Computed values

orthorhombic CuZnBi [Cmcm, #63], 2D slab, layer count 1; r²SCAN+D3(BJ) (remark: doubtful: the k-mesh, or the interpolation on it, may be too coarse); cleavage energy 0.48 J/m²
monoclinic Hf2ZrTiSe8 [P2/m, #10]; r²SCAN (remark: doubtful: it includes the strain energy of another functional's geometry); energy of formation -1.48 eV per atom
rhombohedral Fr2KVF6 [R-3m, #166]; r²SCAN+U; field gradient Vzz (Fr) 1.45 ×10²¹ V/m²; field gradient's asymmetry (Fr) 0.00; field gradient Vzz (K) -0.041 ×10²¹ V/m²; field gradient's asymmetry (K) 0.00; quadrupole coupling size (K) 0.060 MHz; highest NQR line (K) 0.030 MHz
tetragonal iron germanide [P4/mmm, #123], (111) face; r²SCAN; work function 4.78 eV
trigonal SrSnSeO6 [P312, #149]; PBEsol (remark: without LO-TO splitting); top optical phonon 659 cm⁻¹
tetragonal RbAgHgSe2 [I-4m2, #119], lattice parameters set to RbAgHgTe2 values; r²SCAN; calculated band gap 0.30 eV
TaBeB [P63/mmc], (10-12) surface; r²SCAN; surface energy 3.43 J/m²
hexagonal Cu10Ge3 [P6_3/m, #176]; r²SCAN; states at the Fermi level per eV per atom of its element (Cu 3d) 0.077; states at the Fermi level per eV per atom of its element (Ge 4s) 0.070; states at the Fermi level per eV per atom of its element (Ge 4p) 0.34